CN<sub>2</sub>TaW<sub>2</sub> (No. 156)
functional: PET-OMat-S (machine-learned potential)
cell volume: 64.09 Å³
number of formula units Z: 1
volume per atom: 10.68 Å³

CdSeTeZn (No. 25)
functional: Stillinger-Weber (force field)
unit cell volume: 112.0 Å³
number of formula units Z: 1
volume per atom: 28.01 Å³

ScNi4Ge2 (P42/mnm)
functional: DFT-r2SCAN
unit cell volume: 184.7 Å³
number of formula units Z: 2
volume per atom: 13.19 Å³

CoNiRu (No. 11)
functional: MACE-MPA-0 (machine-learned potential)
cell volume V (Z = 2): 72.53 Å³

Ag<sub>2</sub>Ba<sub>3</sub>P<sub>4</sub> (No. 12)
functional: PET-MAD-S 1.6 (machine-learned potential)
unit cell volume (Z = 2): 459.7 Å³

SiN2 (Pa-3)
functional: DFT-r2SCAN
conventional cell volume (12 atoms): 87.48 Å³

AlCuTe<sub>2</sub> (No. 6)
functional: r2SCAN+rVV10
unit cell volume (Z = 1): 105.4 Å³

B<sub>2</sub>GaIn<sub>4</sub>N<sub>7</sub> (No. 44)
functional: DFT-PBEsol
cell volume (Z = 2): 325.6 Å³
volume per atom: 11.63 Å³